First-principles data

Q: What does r2SCAN meta-GGA give for ScZr2AlC [P4/mmm]?
A: The mean interband ε″ (800–2500 nm) is 6.9.

Task: estimate the r2SCAN meta-GGA result for Pd4AuSn [C2/m].
Answer: mean interband ε″ (800–2500 nm) 33